Computed values

At the DFT (PBEsol) level, tetragonal ZnNiCaGe2 [I-4m2] shows an intrinsic resistivity at 300 K of 16.9 micro-ohm cm.
At the r2SCAN meta-GGA level, MoO2 [I41/amd] shows a heat of formation of -1.92 eV per atom. Experiment gives MoO2 (P21/c) a formation enthalpy of -588 kJ/mol, or -2.03 eV/atom (298 K).
According to SevenNet-l3i5+D3(BJ) (machine-learned potential), a nanosheet of monoclinic Bi2Sb2SeTe5 [Cm] (2 monolayers) has an energy of cleavage of 0.43 J/m^2.
At the r2SCAN meta-GGA level, Rb2MnCrO4 [I-4] shows a heat of formation of -1.99 eV per atom.